We ran r2SCAN meta-GGA on SrAu4Al2 (space group I4/mmm) and found that its stiffness coefficient c$_{11}$ is 158 GPa, its stiffness coefficient c$_{12}$ is 101 GPa, its stiffness coefficient c$_{13}$ is 59.2 GPa, its stiffness coefficient c$_{33}$ is 194 GPa, its stiffness coefficient c$_{44}$ is 21.3 GPa and its stiffness coefficient c$_{66}$ is 18.2 GPa.

We ran r²SCAN+U on the iron scandium tantalum oxide FeScTaO$_{5}$ (space group No. 14) and found that its ρ$_{calc}$ is 6.64 g/cm^3 and its energy relative to competing phases is 42 meV per atom.

We ran r²SCAN+rVV10 on the Sr$_{2}$Sn (100)/NaHF$_{2}$ (11$\bar{2}$0) interface and found that its work of separation W$_{sep}$ is 0.65 J/m2, its shortest interfacial contact distance is 2.46 angstrom and its interface dipole Δ is 0.52 eV.

When K2Pt(SH)6 (space group P-3) is calculated with r²SCAN+rVV10, the calculated minimum direct band gap is 2.26 eV and the calculated energy gap including spin-orbit interaction is 2.21 eV.

We ran r2SCAN meta-GGA on the 193Ir Mössbauer spectrum of intermetallic Ir$_{2}$Ga$_{13}$ (space group No. 2) and found that its Ir Mössbauer isomer shift with respect to iridium metal is -0.01 mm/s.

When the nickel vanadium telluride NiV$_{2}$Te$_{4}$ (space group No. 12) is calculated with r2SCAN meta-GGA, the plasma frequency ω$_{p}$ is 1.02 eV, the RMS Fermi velocity is 1.84 ×10⁵ m/s, the resistivity–mean free path product (ρλ) is 92.3 ×10⁻¹⁶ Ω m², the plasma frequency along the direction where it is lowest is 0.91 eV, the largest principal value of ω$_{p}$ is 1.10 eV and the ρ × λ (best axis) is 79.0 ×10⁻¹⁶ Ω m².

When FeAsSe (space group No. 14) is calculated with r2SCAN meta-GGA, the stiffness coefficient c$_{11}$ is 294 GPa, the stiffness coefficient c$_{12}$ is 54.6 GPa, the stiffness coefficient c$_{13}$ is 57.5 GPa, the stiffness coefficient c$_{22}$ is 331 GPa, the stiffness coefficient c$_{23}$ is 44.0 GPa and the stiffness coefficient c$_{33}$ is 294 GPa.

When Mn3Ta2O8 (space group I41/a) is calculated with r²SCAN+D4, the formation energy is -2.63 eV per atom.

We ran HSE06 hybrid DFT on V4CrFe (space group P4/mmm) (+2% biaxial strain in the (001) plane, other dimensions held) (remark: without LO-TO splitting) and found that its highest optical phonon frequency at Γ is 357 cm⁻¹.

We ran r2SCAN meta-GGA on MgSc2NbN4 (space group P2/m) and found that its scandium 3d occupation number per atom is 1.5, its centroid of the occupied Sc 3d PDOS (E$_{F}$ = 0) is -3.99 eV, its niobium 4d occupation number per atom is 3.1, its centroid of the occupied Nb 4d PDOS (E$_{F}$ = 0) is -4.61 eV, its nitrogen 2p occupation number per atom is 4.3 and its centroid of the occupied N 2p PDOS (E$_{F}$ = 0) is -4.13 eV.

When GaZr$_{4}$N$_{2}$S (space group No. 187) is calculated with r2SCAN meta-GGA, the avg. Bader vol. (Ga) is 24.4 Å^3, the avg. Bader vol. (Zr) is 13.5 Å^3, the avg. Bader vol. (N) is 12.7 Å^3 and the avg. Bader vol. (S) is 20.4 Å^3.

We ran rev-vdW-DF2 on Ga$_{2}$As$_{2}$Te$_{5}$ (space group No. 164) and found that its formation energy is -0.14 eV per atom.

When Pd3In (space group Pm-3m) (-1.6% uniaxial strain along [110]) is calculated with HSEsol, the N(E) within ~0.2 eV of E$_{F}$ is 0.463 states/eV per atom, the average v$_{F}$ is 5.667 10⁵ m/s, the strain energy per atom is 1.474 meV per atom and the uniaxial tensile stress (negative in compression) is -1.319 GPa.

We ran r2SCAN meta-GGA on intermetallic Ni$_{7}$Ir$_{3}$ (space group No. 12) and found that its net magnetization is 0.79 T and its spin polarization at the Fermi level is -56 %.

When RbLiBiF6 (space group P-31c) is calculated with r²SCAN shifted to the HSE06 gap, the refractive index n (λ → ∞) is 1.52, the high-frequency relative permittivity is 2.31, the real part of the complex refractive index at 589 nm is 1.55 and the long-wavelength Δn is 0.027.

When GdNpPO (space group No. 26) is calculated with r²SCAN shifted to the HSE06 gap, the calculated optical absorption onset relative to E$_{g}$ is 0.13 eV, the lowest photon energy with direct absorption coefficient α$_{dir}$ ≥ 10 μm⁻¹ is 0.90 eV, the direct-transition absorption coefficient α(589 nm) is 37 per μm and the ideal solar cell efficiency for a 0.5 μm thick absorber with direct absorption only is 10.5 %.

We ran DD-RSH-CAM on H$_{\mathrm{i}}$ in SiSeS (space group No. 14) and found that its (+/-) transition level above the valence band is 2.44 eV and its (+/-) transition level below the conduction band is 1.97 eV.

When the calcium lanthanum silicide Ca$_{3}$La$_{3}$Si$_{4}$ (space group No. 38) is calculated with r2SCAN meta-GGA, the average Ca Bader charge is 1.26 e and the average Si Bader charge is -1.67 e.

We ran r²SCAN with spin–orbit coupling on Ba$_{3}$SiO (space group No. 74) (remark: The undoped crystal's own electrons and holes change the coefficient by 10 μV/K or more up to 10¹⁸ per cm³ at 300 K, up to 10¹⁹ at 600 K and up to 10²⁰ at 900 K, and the second set's often at heavier doping and lower temperature too. Those values hang on the gap, and on giving electrons and holes the same relaxation time. r2SCAN usually makes a gap too narrow. HSE06 gives these bands a gap of 0.34 eV) and found that its intrinsic σ/τ along the a axis at 300 K is 0.015 ×10¹⁸ per Ω m s, its intrinsic σ/τ along the a axis at 600 K is 0.42 ×10¹⁸ per Ω m s, its intrinsic σ/τ along the a axis at 900 K is 1.8 ×10¹⁸ per Ω m s, its b-axis electrical conductivity per relaxation time σ/τ of the undoped material at 300 K is 0.019 ×10¹⁸ per Ω m s, its b-axis electrical conductivity per relaxation time σ/τ of the undoped material at 600 K is 0.40 ×10¹⁸ per Ω m s and its b-axis electrical conductivity per relaxation time σ/τ of the undoped material at 900 K is 1.6 ×10¹⁸ per Ω m s.

When intermetallic NiPdPtCu (space group No. 99) is calculated with r²SCAN with spin–orbit coupling, the spin magnetization μ₀M is 0.34 T.

We ran r2SCAN meta-GGA on the silver bismuth phosphide Ag$_{4}$BiP$_{10}$ (space group No. 160) and found that its volume-specific absorption cross-section σ$_{abs}$/V of a small sphere in H₂O (400–700 nm) is 7.9 μm²/μm³ and its volume-specific absorption cross-section σ$_{abs}$/V of a small sphere in H₂O (700–1350 nm) is 4.4 μm²/μm³.

When intermetallic Sr$_{3}$Rh$_{3}$Sn (space group No. 63) is calculated with r2SCAN meta-GGA, the bare conduction-electron plasma energy E$_{p}$ is 2.66 eV, the minimum unscreened plasma energy over polarizations is 1.64 eV, the lowest plasmon frequency is 10.23 eV, the plasmonic figure of merit −ε′/ε″ at 633 nm is 0.05, the opaque-surface solar absorptance α$_{sol}$ is 46 % and the visible transmittance T$_{vis}$ at a film thickness of 10 nm is 31 %.

When the lithium lanthanum telluride LiLaTe$_{2}$ (space group No. 156) is calculated with r²SCAN+rVV10, the ρ$_{calc}$ is 4.83 g/cm^3, the energy relative to competing phases is 54 meV per atom and the E$_{coh}$ per atom is 4.26 eV per atom.

When ZnTiSiO5 (space group Cc) is calculated with r2SCAN meta-GGA, the high-frequency relative permittivity is 3.88, the ionic part of the relative permittivity is 10.1, the refractive index n is 1.97, the optical anisotropy Δn is 0.080, the reflectance R (hν < E$_{g}$) is 0.107 and the electronic polarizability α$_{e}$ is 11.0 Å³ per formula unit.

When the radium lutetium ruthenium oxide Ra$_{2}$LuRuO$_{6}$ (space group No. 225) is calculated with r2SCAN meta-GGA, the Ru–O nearest-neighbor distance is 1.98 angstrom, the Lu–O nearest-neighbor distance is 2.21 angstrom and the Ra–O nearest-neighbor distance is 2.96 angstrom.

We ran r²SCAN with HSE06 band edges on Co$_{\mathrm{Hg}}$ in Hg$_{2}$(AsO$_{4}$)F (space group No. 15) (on the 8f position with (x, y, z) = (0.15, 0.39, 0.84)) and found that its no-phonon line energy for hole trapping by the defect in charge state 0 is 1.39 eV, its reorganisation energy λ for hole capture by a centre of charge 0 is 0.66 eV, its average phonon energy for hole capture in charge state 0 is 58 meV, its lower bound on the HR factor for hole capture at charge 0 is 11.4, its ΔE$_{b}$ (classical, nonradiative hole capture, q = 0) is 0.20 eV and its vertical emission energy for radiative hole capture by the 0 state is 0.73 eV.

When the yttrium scandium indium nitride YScIn$_{2}$N$_{4}$ (space group No. 160) is calculated with GGA-PBEsol (remark: without LO-TO splitting), the highest optical phonon frequency at Γ is 590 cm⁻¹.

We ran SevenNet-0 (machine-learned potential) on intermetallic V$_{2}$Fe$_{3}$Sn$_{3}$ (space group No. 47) and found that its wavenumber of the lowest-lying optical phonon at the Brillouin zone centre (negative if imaginary) is -100.5 cm⁻¹.

When Sn$_{2}$CSi$_{5}$ (space group No. 111) is calculated with r2SCAN meta-GGA, the N(E) within ~0.2 eV of E$_{F}$ is 0.189 states/eV per atom.

We ran r²SCAN+rVV10 on CaReO$_{4}$I (space group No. 12) and found that its average volume per atom is 24.4 Å^3/atom.

We ran r2SCAN meta-GGA on the barium indium technetium oxide Ba$_{2}$InTcO$_{6}$ (space group No. 225) and found that its magnetic Curie temperature is 219 K, its mean-field ordering temperature is 274 K, its Curie–Weiss temperature is 274 K and its energy width of the spin-wave spectrum is 95 meV.

We ran r2SCAN meta-GGA on the sodium cadmium scandium fluoride NaCd$_{2}$ScF$_{8}$ (space group No. 65) and found that its m$_{e}$*[001] is 0.56 m_0, its electron effective mass along the b axis is 0.62 m_0 and its electron effective mass along a is 0.64 m_0.